| Formula | Symmetry | Case | Method | Remark | Result | experiment |
|---|---|---|---|---|---|---|
| Ag1 V2 | Fmmm, No. 69 | - | rev-vdW-DF2 | - | mean atomic volume 15 Å^3/atom | - |
| zinc-blende ZnSe | F4̄3m, No. 216 | Cu(Zn) | r²SCAN with HSE06 band edges | further charges may be stable | (−1/0) thermodynamic transition level above the valence band edge 1.12 eV; (−1/0) thermodynamic transition level below the conduction band edge 1.29 eV | ZnSe (F-43m): defect level above the valence band 0.6 eV (for Cu, deep acceptor), defect level below the conduction band 1.98 eV (single crystal, for Cu, acceptor, Cu on Zn site, singly negative to neutral) |
| Al2 Co2 Nb1 Ru2 Ta1 | P4̄m2, No. 115 | m/n superlattice, m = 2, n = 2 | SOGGA | - | D(E) averaged from about 0.4 eV below to about 0.4 eV above EF 0.602 states/eV per atom; degree of spin polarisation around EF 42.12 %; highest spin moment of any atom 0.877 μ_B | - |
| ZrRh₃(111) (Pm3̄m) on a Pt(111) (Fm3̄m) substrate | - | - | r²SCAN+rVV10 | - | W_sep 5.06 J/m2; smallest cross-interface atomic separation 2.73 Å; Φ(ZrRh₃) − Φ(Pt) -1.34 eV | - |
| Ba4 Hf3 O10 | I4/mmm, No. 139 | vanadium-for-Hf substitution, 4e site (0, 0, 0.14) | HSE06 | - | (0/+1) thermodynamic transition level above the valence band edge 1.59 eV; (0/+1) thermodynamic transition level below the conduction band edge 3.60 eV; (−1/0) thermodynamic transition level above the valence band edge 2.80 eV; (−1/0) thermodynamic transition level below the conduction band edge 2.39 eV; (−2/−1) thermodynamic transition level above the valence band edge 4.05 eV; (−2/−1) thermodynamic transition level below the conduction band edge 1.13 eV | - |
| S2 Se2 Sn1 Ti1 | Pm, No. 6 | - | rVV10 | - | bulk modulus 31 GPa | - |
| SrGaF5 | C2/c | - | r2SCAN | - | stiffness matrix element C11 158 GPa; stiffness matrix element C12 24.2 GPa; stiffness matrix element C13 53.9 GPa; stiffness matrix element C22 121 GPa; stiffness matrix element C23 52.6 GPa; stiffness matrix element C33 99.0 GPa | - |
| cubic BaSnO₃ | - | - | HSE06 | - | high-frequency dielectric constant 4.12; real part of the refractive index 2.03; optical anisotropy Δn 0.000; below-gap reflectance 0.115; αel 8.58 Å³ per formula unit | electronic permittivity 3.3 (cubic perovskite, single crystal), refractive index 2.35 (single crystal, at 355 nm, melt-grown, ellipsometry) |
| C4 Mo1 Si2 W1 | P3m1, No. 156 | uniaxial strain ∥ [0001]: -1% | PBEsol | - | mean atomic volume 11 Å^3/atom | - |
| Zn2Sc2O5 | R3m | - | r2SCAN | - | average on-site IFC (Zn) 150 N/m; average on-site IFC (Sc) 286 N/m; average on-site IFC (O) 192 N/m | - |
| Br4 K1 Rb2 Tl1 | P2/m, No. 10 | - | r²SCAN+rVV10 | - | b-axis electron effective mass 0.40 mₑ; electron effective mass me* at 9° from the (001) normal 0.61 mₑ; electron effective mass at 9° from the a axis 1.5 mₑ | - |
| Al5 As2 P1 Se3 | Pmm2, No. 25 | - | r2SCAN | - | minimum aluminum–selenium bond distance d_min 2.32 Å; minimum aluminum–phosphorus bond distance d_min 2.37 Å; minimum aluminum–arsenic bond distance d_min 2.44 Å | - |
| Rh2 Sn1 Zr1 | I4/mmm, No. 139 | Sn-119 Mossbauer data | r2SCAN | - | δ(Sn) relative to CaSnO₃ or SnO₂ 1.41 mm/s; Sn quadrupole splitting -0.35 mm/s; principal component of the electric field gradient at the tin site 4.18 ×10²¹ V/m²; Sn-site field-gradient asymmetry parameter 0.00 | - |
| Hf1 Sb6 Y5 | C2/m, No. 12 | - | r²SCAN+rVV10 | - | volume-specific absorption cross-section σ_abs/V of a small sphere in H₂O (400–700 nm) 13 μm²/μm³; volume-specific absorption cross-section σ_abs/V of a small sphere in H₂O (700–1350 nm) 5.1 μm²/μm³ | - |
| Au2 Ba1 In2 | I4/mmm, No. 139 | - | r2SCAN | - | Fermi-level density of states 0.60 per eV per atom | - |
| cubic Sc2O3 | Ia-3 | N on O's site next to N on O's site | HSE06 | - | complex binding energy ((N(O)-N(O)) (q = +3) from N(O) (q = +1) + N(O) (q = +2), positive means attraction) 3.79 eV; complex binding energy ((N(O)-N(O)) (q = +2) from N(O) (q = 0) + N(O) (q = +2), positive means attraction) 3.89 eV; complex binding energy ((N(O)-N(O)) (q = +1) from N(O) (q = 0) + N(O) (q = +1), positive means attraction) 2.99 eV; complex binding energy ((N(O)-N(O)) (q = -2) from N(O) (q = -1) + N(O) (q = -1), positive means attraction) -0.26 eV | - |
| Al2 Ga1 S3 | C2/m, No. 12 | - | rev-vdW-DF2 | - | mean atomic volume 22 Å^3/atom | - |
| Ca1 F7 V1 | P2₁/m, No. 11 | hole carriers | r²SCAN + spin-orbit coupling | The holes are so heavy that they may hop rather than move in bands, which the calculation assumes | thermoelectric power at 600 K and a carrier density of 1e+18 cm⁻³ 844 μV K⁻¹; thermoelectric power at 600 K and a carrier density of 1e+19 cm⁻³ 646 μV K⁻¹; thermoelectric power at 600 K and a carrier density of 1e+20 cm⁻³ 447 μV K⁻¹; thermoelectric power at 600 K and a carrier density of 1e+21 cm⁻³ 250 μV K⁻¹ | - |
| MnAl2I8 | C2/m | - | r²SCAN+U+rVV10 | - | principal component of the electric field gradient at the manganese site 1.82 ×10²¹ V/m²; Mn-site field-gradient asymmetry parameter 0.01; unsigned quadrupole coupling constant (QCC) of Mn 14.5 MHz; highest Mn NQR frequency 4.36 MHz; principal component of the electric field gradient at the aluminum site -1.03 ×10²¹ V/m²; Al-site field-gradient asymmetry parameter 0.69 | - |
| Fe2P-type Pd₂Ge | - | -3% equibiaxial strain in (0001) | r2SCAN | without LO-TO splitting | highest-frequency Γ mode without LO–TO splitting 256 cm⁻¹ | - |
| Al2GeTe4 | I-4 | - | r²SCAN and r²SCAN+rVV10 | - | largest component of the Pockels tensor 2.23 pm/V; max. electro-optic FOM (n³r) 60.7 pm/V; highest n³r normalized by the relative permittivity in the field direction 4.65 pm/V | - |
| Au2 Ca1 Ge1 S4 | I222, No. 23 | - | r²SCAN+rVV10 and r²SCAN | - | frequency of the strongest Raman-active phonon 319 cm⁻¹; strongest Raman peak area as % of total spectral area 42; Raman efficiency dS/dΩ of the most intense line 2500 ×10⁻⁹ per cm per sr; sum of the scattering efficiencies of all Raman lines 6000 ×10⁻⁹ per cm per sr; average ion-clamped dielectric constant 6.26 | - |
| double perovskite Ca₂InNbO₆ | - | - | r²SCANh | - | ΔEf -2.9 eV per atom | - |
| Pd1 Se1 Sn1 Te3 | P3m1, No. 156 | (0001)-plane biaxial strain: +1.5%, cell clamped out of plane | r2SCAN | - | D(E) averaged from about 0.2 eV below to about 0.2 eV above EF 0.400 states/eV per atom; strain energy per atom 4.846 meV atom⁻¹; mean in-plane stress (negative in compression) 1.851 GPa | - |